First-principles data

Sr4ZnCdSn4O2S12 (P-4), on the lattice of Sr4ZnCdGe4O2S12 / MACE-MPA-0 (machine-learned potential) / shear modulus (Hill average) 22.56 GPa / Young's modulus (Hill average) 59.06 GPa / elastic constant C11 81.29 GPa / elastic constant C12 39.38 GPa / elastic constant C13 32.20 GPa / elastic constant C33 93.73 GPa
Ba5SrO6 (C2/m), interstitial Sr / HSE06 (remark: further charges may be stable) / transition level above valence band (+2/+1) 3.47 eV / transition level below conduction band (+2/+1) 0.01 eV / transition level above valence band (+1/0) 3.48 eV / transition level below conduction band (+1/0) 0.00 eV
CaLa8Ir4 (C2/m) / r²SCAN / bulk modulus 35 GPa
Y2SnTe4 (20-1) surface (C2/m), Te-terminated, with Y beneath / r2SCAN+rVV10 / outer atoms move out from slab middle (Te) 0.15 Å
BaAu2GaSi (P4/nmm) / r²SCAN / energy of formation -0.56 eV per atom
AlMo8 (I4/mmm) / PET-OMat-S (machine-learned potential) / volume 15.6 Å³ per atom
TaNiSe3 (P21/m) / r2SCAN+rVV10 / plasma frequency 2.20 eV / rms Fermi velocity 3.17 ×10⁵ m/s / resistivity times mean free path 32.8 ×10⁻¹⁶ Ω m² / lowest plasma frequency 1.39 eV / highest plasma frequency 3.00 eV / resistivity times mean free path along best axis 18.1 ×10⁻¹⁶ Ω m²
Ag4Au2Sn3 (C2/m) / r²SCAN / nearest neighbours (Au–Sn) 2.80 Å / nearest neighbours (Ag–Sn) 2.84 Å / nearest neighbours (Ag–Au) 2.86 Å
PdAs2/4H-SiC (0001) interface / r²SCAN / interface energy 1.59 J/m²
CaSc2Ni9 (R-3m) / r²SCAN / shear modulus 67.1 GPa / Young's modulus 175 GPa / Poisson ratio 0.31 / density 6.86 g/cm³ / hydrostatic bulk modulus 151 GPa / universal anisotropy index 0.31
P-62m Pd2Si (11-21) on top of Pnma NdRhO3 (011) / r2SCAN+rVV10 (remark: this method failed a lab check: work of separation) / work of separation 2.47 J/m²
Ce2Ge3O9 (P-1) / r2SCAN+U / electron mass (at 14° from [1−10]) 0.46 m_e / electron mass (at 27° from a) 0.49 m_e / electron mass (at 11° from the normal to the ab plane) 0.83 m_e
NbFeB (Pnma) / r²SCAN / plasma frequency 2.18 eV / rms Fermi velocity 2.75 ×10⁵ m/s / resistivity times mean free path 31.4 ×10⁻¹⁶ Ω m² / lowest plasma frequency 2.00 eV / highest plasma frequency 2.39 eV / resistivity times mean free path along best axis 27.5 ×10⁻¹⁶ Ω m²
fluoro-tremolite Ca2Mg5Si8O22F2 / r²SCAN / elastic constant (C44) 79.2 GPa / elastic constant (C55) 71.3 GPa / elastic constant (C66) 48.9 GPa / elastic constant (C15) -14.2 GPa / elastic constant (C25) -7.2 GPa / elastic constant (C35) -39.1 GPa
Au2Ga2SSe3 (C2) / HSEsol / calculated smallest direct gap 1.155 eV / hole mass (harmonic mean over directions) 0.306 m_e
α-TiAu, (001)-plane biaxial strain: +2%, cell clamped out of plane / LDA / density of states within about 0.2 eV of the Fermi level 0.572 states/eV per atom / mean Fermi velocity 3.723 10⁵ m/s / energy relative to the unstrained cell 14.83 meV/atom / mean in-plane stress, positive in tension 7.045 GPa
glassy Ta0.68Y0.17Hf0.15O2.26 / r2SCAN with HSE06's shift (remark: a learned potential made the glass) / calculated Tauc gap 4.848 eV / refractive index at 633 nm 2.085
RbLiCrO4 (P63) / r²SCAN / mean electron mass 8.50 electron masses
Al2LaZn3 (P6/mmm) / PBEsol (remark: without LO-TO splitting) / top optical phonon 319 cm⁻¹
LaHg2 (P6/mmm) / r2SCAN+D4, with independent particles / film's extinction coefficient k at 193 nm 1.43 / film's refractive index n at 193 nm 0.76
In4NAs3 (P3m1), on the lattice of In4NP3 / PBEsol / density of states within about 0.2 eV of the Fermi level 0.086 states/eV per atom / shear modulus (Hill average) 18.88 GPa / Young's modulus (Hill average) 52.99 GPa / elastic constant C11 114.0 GPa / elastic constant C12 78.16 GPa / elastic constant C13 72.12 GPa
Cu3VTe3Se (R3m) / r²SCAN / largest Pockels coefficient 0.83 pm/V / largest n3r 25.1 pm/V / largest n3r over the permittivity along the field 2.44 pm/V
GePo3O8 (Ia-3) / HSE06 (remark: without LO-TO splitting) / top optical phonon 773 cm⁻¹
Y3RuAg (C2/m) / r²SCAN / interband ε2 (3 eV) 14 / interband ε2 (5 eV) 6.1
Ag6Ga8Sn (R-3) / r²SCAN / absorption of a small sphere in water (400 to 700 nm) 8.3 μm²/μm³ / absorption of a small sphere in water (700 to 1350 nm) 1.7 μm²/μm³
1T-palladium diselenide / r2SCAN+rVV10 / unscreened plasma energy of free electrons 4.52 eV / least unscreened plasma energy over polarisations 4.22 eV / plasmonic quality −ε1/ε2 at 633 nm 0.29 / sunlight absorbed by an opaque piece 32 % / daylight through a 10 nm film 16 %
Y2AuAl6Ge4 (R-3m) / r²SCAN / states at Fermi level with spin-orbit coupling 0.22 per eV per atom
Y2CrGaC (P4/mmm) / r2SCAN + SOC / magnetic anisotropy constant -0.35 MJ/m³ / magnetic anisotropy energy -0.21 meV per magnetic atom
Sr3IrN3 (P63/m) / r²SCAN / plasma frequency 1.62 eV / rms Fermi velocity 2.04 ×10⁵ m/s / resistivity times mean free path 43.7 ×10⁻¹⁶ Ω m² / lowest plasma frequency 0.78 eV / highest plasma frequency 2.57 eV / resistivity times mean free path along best axis 19.2 ×10⁻¹⁶ Ω m²
K3CuTe2 (R-3c) / r2SCAN+rVV10 / field gradient Vzz (K) 1.37 ×10²¹ V/m² / field gradient's asymmetry (K) 0.27 / quadrupole coupling size (K) 2.00 MHz / highest NQR line (K) 1.01 MHz / field gradient Vzz (Cu) -8.74 ×10²¹ V/m² / field gradient's asymmetry (Cu) 0.00
CeHg2Co3F12 (C2/m) / HSE06 / sizes of the largest moments within atomic spheres (Co) 2.67 μB
U2NBiS2 (P-4m2) / SOGGA (remark: doubtful: it includes the strain energy of another functional's geometry) / energy of formation -0.56 eV per atom